Calculated properties

Q: What does DFT-PBEsol give for RhPtAl<sub>2</sub> (Fm-3m)?
A: The volume of the conventional unit cell (Z = 4) is 219.6 Å³.

Q: What does DFT-PBEsol give for CdHg<sub>2</sub>ZnTe<sub>4</sub> (R3m)?
A: The cell volume V (hexagonal axes) is 787.6 Å³, the number of atoms in the cell is 24 and the volume per atom is 32.82 Å³.

Q: What does DFT-r2SCAN give for LiHfIrGe (F-43m)?
A: The unit cell volume (Z = 4) is 239.5 Å³.

Task: estimate the DFT-r2SCAN result for Ca2MgNi3N3 (P42/mmc).
Answer: unit cell volume (18 atoms) 246.6 Å³

Task: estimate the PET-MAD-S 1.6 (machine-learned potential) result for Sr4Au4AsPBi2 (P3m1).
Answer: unit cell volume 325.2 Å³, number of formula units Z 1 and volume per atom 27.10 Å³

Task: estimate the DFT-r2SCAN result for Al4Se3STe2 (C2).
Answer: conventional cell volume 520.8 Å³, number of formula units Z 2 and volume per atom 26.04 Å³

Task: estimate the HISS result for NbCu<sub>7</sub> (Fm-3m) (remark: doubtful).
Answer: volume of the unit cell (Z = 4) 421.0 Å³

Task: estimate the DFT-r2SCAN result for MnNi<sub>15</sub>Zn<sub>4</sub> (P4/mmm).
Answer: unit cell volume 220.6 Å³ and number of formula units Z 1

Task: estimate the DFT (LDA) result for ordered LiI<sub>0.75</sub>Cl<sub>0.25</sub> (Pm-3m).
Answer: cell volume V (8 atoms) 181.8 Å³ and volume per atom 22.73 Å³

Task: estimate the r2SCAN+rVV10 result for VRh<sub>6</sub>In (P4/mmm).
Answer: cell volume (8 atoms) 113.0 Å³

Q: What does DFT (LDA) give for KSnH<sub>3</sub> (Pm-3m)?
A: The cell volume (Z = 1) is 73.04 Å³ and the volume per atom is 14.61 Å³.

Q: What does PET-OMat-S (machine-learned potential) give for Hf<sub>2</sub>SiC<sub>3</sub> (Cm)?
A: The volume of the unit cell (Z = 2) is 146.9 Å³ and the volume per atom is 12.24 Å³.

Task: estimate the rev-vdW-DF2 result for MoReS4 (P-6m2).
Answer: volume of the conventional unit cell (Z = 1) 105.8 Å³ and volume per atom 17.63 Å³

Task: estimate the DFT-r2SCAN result for MgCdHg<sub>2</sub>Te<sub>4</sub> (P3m1).
Answer: unit cell volume 280.4 Å³ and number of atoms in the cell 8

Q: What does rev-vdW-DF2 give for 4H-GaSe?
A: The volume of the unit cell is 399.4 Å³ and the number of atoms in the cell is 16.

Q: What does rVV10 give for tetragonal BiOBr (P4/nmm)?
A: The cell volume (Z = 2) is 130.4 Å³.

Q: What does PBE+rVV10L give for ZrMo<sub>2</sub> Laves phase?
A: The unit cell volume is 437.3 Å³ and the number of formula units Z is 8.

Q: What does r2SCAN+rVV10 give for MgSn<sub>2</sub>Sb<sub>2</sub> (Cmc2<sub>1</sub>)?
A: The unit cell volume (20 atoms) is 569.4 Å³.

Task: estimate the DFT-r2SCAN result for MgBe<sub>7</sub>S<sub>5</sub>Se<sub>3</sub> (P3m1).
Answer: unit cell volume (16 atoms) 263.1 Å³ and volume per atom 16.44 Å³

Q: What does DFT-PBEsol give for cotunnite-type CaH2 (Pnma)?
A: The conventional cell volume (Z = 4) is 137.1 Å³.

Task: estimate the MACE-MPA-0+D3(BJ) (machine-learned potential) result for LaYO<sub>3</sub> (C2/m).
Answer: unit cell volume 299.0 Å³ and number of atoms in the cell 20

Task: estimate the MACE-MPA-0 (machine-learned potential) result for UGa<sub>3</sub> (Pm-3m).
Answer: conventional cell volume (4 atoms) 78.79 Å³ and volume per atom 19.70 Å³

Task: estimate the DFT-r2SCAN result for CuAu-ordered Ga<sub>2</sub>AsSb (P-4m2).
Answer: conventional cell volume 102.9 Å³ and number of formula units Z 1

Task: estimate the DFT-PBEsol result for Sc<sub>5</sub>InN<sub>6</sub> (C2/m).
Answer: volume of the unit cell (Z = 2) 274.4 Å³ and volume per atom 11.43 Å³

Task: estimate the DFT-PBE result for Mg3HgO4 (P2/m).
Answer: unit cell volume (16 atoms) 178.4 Å³ and volume per atom 11.15 Å³

Q: What does DFT-HSE06 give for CsYHgSe3 (Cmcm)?
A: The cell volume (Z = 4) is 773.3 Å³.

Task: estimate the PBE+D3(BJ) result for ZnIn<sub>2</sub>Se<sub>4</sub> (Ama2).
Answer: unit cell volume 757.7 Å³ and number of atoms in the cell 28

Q: What does MACE-MPA-0 (machine-learned potential) give for Ba<sub>2</sub>Pt<sub>2</sub>In (C2/c)?
A: The conventional cell volume (Z = 4) is 574.2 Å³ and the volume per atom is 28.71 Å³.

Q: What does DFT-PBE give for CrTiO<sub>3</sub> (R3c)?
A: The unit cell volume (hexagonal axes) is 302.4 Å³, the number of formula units Z is 6 and the volume per atom is 10.08 Å³.

Q: What does MACE-MPA-0 (machine-learned potential) give for Ba<sub>2</sub>TiSnO<sub>6</sub> (P4/mmm)?
A: The unit cell volume (Z = 1) is 138.4 Å³.

Q: What does DFT-PBE give for CaScSbTe (R3m)?
A: The conventional cell volume (hexagonal axes, Z = 3) is 349.1 Å³ and the volume per atom is 29.09 Å³.

Q: What does DFT-r2SCAN give for YScSe<sub>3</sub> (Pnma)?
A: The volume of the unit cell (20 atoms) is 486.2 Å³.